orthorhombic Zn5S3SeTe (space group C222_1); GGA-PBEsol; unit cell volume (40 atoms) 854.7 Å³
monoclinic SnPb2SiO8 (space group C2/m); GGA-PBEsol; unit cell volume 285.3 Å³; number of formula units Z 2; volume per atom 11.89 Å³
fcc Ca (space group Fm-3m); GGA-PBE; unit cell volume 168.6 Å³; number of atoms in the cell 4
orthorhombic La2AuAg3 (space group Pmm2); MACE-MPA-0 (machine-learned potential); unit cell volume 149.8 Å³; number of formula units Z 1
monoclinic FePS (space group P2_1/c); HSE; unit cell volume 153.0 Å³; number of atoms in the cell 12
tetragonal Rh5Pt (space group P4/mmm); HSE; unit cell volume 82.63 Å³; number of formula units Z 1
trigonal CaNi2LiZn2 (space group P-3m1); HSE; unit cell volume 100.4 Å³; number of formula units Z 1; volume per atom 16.73 Å³
cubic ScMn2 (space group Fd-3m); DFT-LDA (remark: doubtful); unit cell volume (Z = 8) 311.6 Å³
MoBe3 (space group R-3m); GGA-PBE; unit cell volume (hexagonal axes, 36 atoms) 348.1 Å³
cubic ZrCoBi (space group F-43m); PET-OMAD-S (machine-learned potential); unit cell volume 231.2 Å³; number of atoms in the cell 12
Cr2Ti3V(PO4)6 (space group P1); r²SCAN+U; unit cell volume 445.0 Å³; number of formula units Z 1
hexagonal Sr4CuSbTe3 (space group P6_3/mmc); r²SCAN+rVV10; unit cell volume 593.3 Å³; number of formula units Z 2
monoclinic ordered Sn0.25Si0.75C (space group Cm); GFN1-xTB (tight binding); unit cell volume 187.7 Å³; number of atoms in the cell 16
cubic Co7Sn (space group Fm-3m); PET-OMat-S (machine-learned potential); unit cell volume (32 atoms) 382.8 Å³
tetragonal Re8CrFeSi6 (space group I-42m); GGA-PBEsol; unit cell volume (32 atoms) 416.6 Å³; volume per atom 13.02 Å³
Fe3Ru2Pt4Ni3 (space group P2/m); PET-OMat-S (machine-learned potential) (remark: not the ground state); unit cell volume 158.7 Å³; number of atoms in the cell 12